{"formula": "Mg2LaGe2", "sg": "P4/mmm, #123", "xc": "r²SCAN", "theoretical band gap Eg [eV]": 0.00}
{"formula": "La3Mg7In4", "sg": "C2/m", "xc": "r²SCAN+rVV10", "incompressibility [GPa]": 48}
{"formula": "Co4Pd3Ni", "sg": "Immm", "xc": "PBEsol+DMFT", "largest screened d-shell local moment in the paramagnetic phase [Bohr magnetons]": 1.646, "maximum instantaneous local moment of a d shell [Bohr magnetons]": 1.896}
{"formula": "LiCaCrF6", "sg": "P312", "xc": "r²SCAN+U", "Cr local moment [Bohr magnetons]": 2.41}